compound	symmetry	case	functional	remark	result
Y₃Sc₂GaN₆	P4/mmm	-	HSE12	-	min. optical phonon freq. at Γ (imag. as negative) -265.6 cm-1
Zn5S3SeTe	R3m	-	Stillinger-Weber (force field)	-	min. optical phonon freq. at Γ (imag. as negative) 47.53 cm-1
Ca2MgN2	C2/m	+1% biaxial strain in the (001) plane	MACE-MPA-0 (machine-learned potential)	-	min. optical phonon freq. at Γ (imag. as negative) 138.5 cm-1
GaAl3N4	C2/m	-	DFT (r2SCAN)	-	min. optical phonon freq. at Γ (imag. as negative) 199.9 cm-1; isotropic average of the lattice thermal conductivity tensor at 300 K 26.32 W/mK; average lattice thermal conductivity of the isotopically pure crystal at 300 K 26.51 W/mK
BaSbH	R3m	-	PET-MAD-S 1.6 (machine-learned potential)	-	min. optical phonon freq. at Γ (imag. as negative) 92.59 cm-1
Ag₂CdSnS₂Se₂	Fmm2	-	DFT (r2SCAN)	-	min. optical phonon freq. at Γ (imag. as negative) 28.41 cm-1
Cd4SSe2Te	C2/m	-	DFT (r2SCAN)	-	min. optical phonon freq. at Γ (imag. as negative) -37.28 cm-1
B8 aluminium arsenide	-	-1.2% (0001) biaxial strain	GFN1-xTB (tight binding)	doubtful: it relaxed to a cell whose proportions differ from the given one's by over 8%	min. optical phonon freq. at Γ (imag. as negative) 115.2 cm-1
Ga5PSb4	I-4	-	PET-OMat-S+D3(BJ) (machine-learned potential)	-	min. optical phonon freq. at Γ (imag. as negative) 67.09 cm-1; isotropic average of the lattice thermal conductivity tensor at 300 K 13.49 W/mK; κ_L perpendicular to c at 300 K 13.77 W/mK; c-axis κ_lat at 300 K 12.94 W/mK; average lattice thermal conductivity of the isotopically pure crystal at 300 K 13.66 W/mK
RbMgTeI	P3m1	-	PET-OMAD-S (machine-learned potential)	-	min. optical phonon freq. at Γ (imag. as negative) 36.55 cm-1; isotropic average of the lattice thermal conductivity tensor at 300 K 0.665 W/mK; κ_L perpendicular to c at 300 K 0.677 W/mK; c-axis κ_lat at 300 K 0.641 W/mK; average lattice thermal conductivity of the isotopically pure crystal at 300 K 0.668 W/mK
Ba2TiFeO6	Fm-3m	-	PET-OMat-S (machine-learned potential)	-	min. optical phonon freq. at Γ (imag. as negative) 121.2 cm-1
V4W	I4/m	-	DFT (r2SCAN)	-	min. optical phonon freq. at Γ (imag. as negative) 172.6 cm-1